DFT results

- yttrium aluminum garnet (Y₃Al₅O₁₂), Zr_Al, 16a position with (x, y, z) = (0, 0, 0): r2SCAN with HSE06 band edges (remark: further charges may be stable) FWHM at 300 K of the luminescence from hole capture by a centre of charge 0 0.72 eV
- Pd₄Ca₂Sb₃ (space group Cmce, #64): r2SCAN DOS(EF) (with SOC) 0.32 per eV per atom
- RhMgRbF₆ (space group Imma, #74): r2SCAN bulk modulus B 50 GPa
- ErS₂ (space group P4/nmm, #129): r2SCAN (remark: metallic, and in good metals electrons carry most of the heat) bulk/shear modulus ratio 2.05, longitudinal sound velocity vL 5.02 km s⁻¹, shear wave velocity 2.73 km s⁻¹, mean sound velocity vm 3.04 km s⁻¹, θD 339 K, theoretical minimum κL 0.81 W m⁻¹ K⁻¹
- SnLi₂K₂Te₄ (space group Fmm2, #42): r2SCAN+rVV10 electron density-of-states effective mass 0.48 mₑ, effective density of states for electrons at T = 300 K 8.2e+18 cm^-3, energy separation to the next conduction band 1.99 eV, hole effective mass mp* 0.77 mₑ, hole DOS mass mdh 1.4 mₑ, valence band effective density of states Nv at 300 K 4e+19 cm^-3
- In₂MnSc₆ (space group P6̄2m, #189): r2SCAN bulk modulus B 66 GPa
- LuCmSe₃ (space group Cmcm, #63): r2SCAN+rVV10 E_hull 0.0 meV/atom, cohesive energy 5.45 eV per atom, crystal density 8.66 g/cm³, total magnetization 0.00 μB per formula unit, ΔHf (incl. SOC) -2.068 eV per atom
- Ni₂TiHf₂ (space group Immm, #71): r2SCAN zz component of the Hf electric-field-gradient tensor in its principal axis system -3.56 ×10²¹ V/m², Hf-site field-gradient asymmetry parameter 0.83, Hf quadrupolar coupling constant CQ (absolute value) 290 MHz, frequency of the uppermost Hf NQR line 57.5 MHz, zz component of the Ti electric-field-gradient tensor in its principal axis system 2.06 ×10²¹ V/m², Ti-site field-gradient asymmetry parameter 0.29